Computed values

According to DFT-r2SCAN, Mg2InSn2 (P4/mbm) has a DOS at E_F of 0.28 per eV per atom. At the r2SCAN+rVV10 level, monoclinic NbMn2Se6 (C2/m) shows a DOS at E_F of 0.34 per eV per atom. According to DFT-r2SCAN, Heusler SnZrCo2 has a DOS at E_F of 0.19 per eV per atom. According to DFT-r2SCAN, tetragonal In3ZnBa4 (P4/mmm) has a DOS at E_F of 0.76 per eV per atom.